Calculated properties

indium oxychloride in Pmmn
functional: r2SCAN+rVV10
density: 4.75 g/cc
formation energy with respect to competing phases: -5 meV/atom
cohesive energy of the solid: 3.98 eV/atom
experimental value: density 4.64 g/cm³